Calculated properties

Ba3CdO4 (Cmmm) was studied in MGGAC (remark: doubtful), where its hole mass (harmonic mean over directions) equals 0.905 m_e.
TaWCo6 (Pmm2) was studied in PBEsol, where its longest distance from W to its first shell of neighbours equals 2.546 Å.
Mn2TaAl (P4/mmm) was studied in r2SCAN, where its colour CIELAB (L*) equals 75, its colour CIELAB (a*) equals 1, its colour CIELAB (b*) equals -1 and its colour CIELAB (C*) equals 2.
Within r2SCAN, Sc3Ir2 (P-3m1) is found to have a mean interband ε2 from 800 to 2500 nm of 22.
Within r2SCAN, YCuGa (Pnma) is found to have an interband ε2 (0.5 eV) of 44, an interband ε2 (0.75 eV) of 42, an interband ε2 (1 eV) of 32, an interband ε2 (1.25 eV) of 30, an interband ε2 (1.5 eV) of 22 and an interband ε2 (2 eV) of 12.
Within PBEsol, Li2Nb2Se3S (P3m1) is found to have a bulk modulus of 76 GPa.
LaAuZnAl2 (I-4m2) was studied in HSE06, where its energy of formation equals -0.62 eV per atom.
HfGe2F8 (C2/m) was studied in HSE06, where its calculated band gap equals 6.18 eV.